Computed values

r2SCAN predicts that Zr₃BP [Cmcm, orthorhombic] has a cell volume V of 349.6 Å³ and a number of atoms in the cell of 20.